First-principles data

TaInSe2 [P-6m2] was studied in r2SCAN+rVV10, where its width of the photon-energy range with indefinite permittivity equals 0.19 eV, its C* equals 8, its CIELAB lightness equals 68, its redness (a*) equals 5, its b* component in CIE L*a*b* color space equals 7 and its minimum plasma energy over polarizations equals 2.94 eV.